Compound; Symmetry; Theory; Small-sphere absorption in water over the 400–700 nm range [μm²/μm³]; Small-sphere absorption in water over the 700–1350 nm range [μm²/μm³]
tetragonal Pd5Pt4Au; P4/mmm, #123; r2SCAN meta-GGA; 13; 2.4
tetragonal Hf2ZrRh3; P4/mmm, #123; r2SCAN meta-GGA; 19; 5.9
tetragonal CuAl; I41/amd, #141; r2SCAN meta-GGA; 15; 2.0
monoclinic Ta3Mo; P21/m, #11; r2SCAN meta-GGA; 13; 4.9
orthorhombic CaPdAg; Imma, #74; r2SCAN meta-GGA; 25; 5.4
tetragonal Ni4Pt5; I4/mmm, #139; r2SCAN meta-GGA; 13; 3.0
tetragonal CoAuSn4; P4/mmm, #123; r2SCAN meta-GGA; 10; 4.1
tetragonal LaRh4Sn6; I-42m, #121; r2SCAN meta-GGA; 11; 4.3
IrPt3Sn4; P2/m; r2SCAN meta-GGA; 17; 7.4
trigonal Ti4CNS2; P-3m1, #164; r2SCAN meta-GGA; 22; 5.8
orthorhombic Y3MgIn2; Cmmm, #65; r2SCAN meta-GGA; 16; 3.6
orthorhombic Cu3Ag3Zn2; Amm2, #38; r2SCAN meta-GGA; 26; 1.2
monoclinic ZrPd2Pt8; C2/m, #12; r2SCAN meta-GGA; 13; 2.6
tetragonal ordered YSb0.8P0.2; I4/mmm, #139; r²SCAN+rVV10; 12; 4.7
cubic Sc2CoRh; Fm-3m, #225; r2SCAN meta-GGA; 16; 5.8
rhombohedral Rb6Au2OF; R-3m, #166; r²SCAN+rVV10; 5.3; 20